ZrCaO3 (space group I4/mcm, no. 140) by r2SCAN -> cell volume V (20 atoms) 264.4 Å³
Pd2W (space group Immm, no. 71) by PBEsol -> unit cell volume 87.61 Å³, number of formula units Z 2
CuPt3Tb4 (space group Pm, no. 6) by r2SCAN -> volume of the unit cell 175.8 Å³, number of formula units Z 1, volume per atom 21.97 Å³
Sc4C2SbP (space group P-6m2, no. 187) by PET-OMat-S (machine-learned potential) -> volume of the conventional unit cell 135.9 Å³, number of atoms in the cell 8, volume per atom 16.98 Å³